Computed values

crystal & symmetry & functional & isotropic average of the static dielectric tensor & mean energy ⟨ħω⟩ of the polar phonon modes [meV] & average phonon energy ⟨ħω⟩ [meV] & experimental value \\
\hline
wurtzite boron phosphide & P6$_{3}$mc & DFT-r2SCAN & 8.8 & 101 & 68 & BP (zincblende, F-43m): static permittivity 11 (300 K) \\
MgZnTeSe & R3m & DFT-r2SCAN & 8.4 & 33 & 20 & - \\
ilmenite zinc metastannate & - & DFT-r2SCAN & 13.1 & 65 & 43 & - \\
Mg$_{3}$CdTe$_{4}$ & P$\bar{4}$m2 & DFT-r2SCAN & 7.9 & 29 & 18 & - \\